DFT results

Formula	Symmetry	Case	Method	Remark	Result
Au2In	Cmc2_1	-	DFT (r2SCAN)	-	resistivity times mean free path along worst axis 16.8 ×10⁻¹⁶ Ω m²
RaEuCuFeO5	P4mm	-	r²SCAN+U	-	electron mass (in the ab plane) 9.3 m_e
Cs2K2ZnBi2	R-3m	-	DFT (PBEsol)	-	hole mass (harmonic mean over directions) 1.199 m_e; shear modulus (Hill average) 5.42 GPa; Young's modulus (Hill average) 13.90 GPa; elastic constant C11 19.19 GPa; elastic constant C12 7.50 GPa; elastic constant C13 3.71 GPa
Sr2Bi2O2S3	C2/m	point defect Sb_S (10-fold site), 1 out of 9	N12	-	net spin moment of the cell 0.999 μB; largest spin moment on one atom 0.201 μB
Mg2RhAu6	C2/m	-	DFT (r2SCAN)	metallic, and in good metals electrons carry most of the heat	bulk over shear modulus 3.70; longitudinal sound speed 3.54 km/s; transverse sound speed 1.58 km/s; mean sound speed 1.78 km/s; Debye temperature 207 K; minimum lattice thermal conductivity 0.57 W/(m K)
Sc2Pd3In	P-3m1	-	DFT (r2SCAN)	-	nearest neighbours (Sc–Pd) 2.79 Å; nearest neighbours (Pd–In) 2.80 Å
Rh2CrSn	I4/mmm	-	DFT (r2SCAN)	-	plasma frequency 2.59 eV; rms Fermi velocity 2.63 ×10⁵ m/s; resistivity times mean free path 24.6 ×10⁻¹⁶ Ω m²; lowest plasma frequency 2.11 eV; highest plasma frequency 3.36 eV; resistivity times mean free path along best axis 19.9 ×10⁻¹⁶ Ω m²
ScNiPtSn	F-43m	-	DFT (r2SCAN)	-	states at the Fermi level 0.53 per eV per atom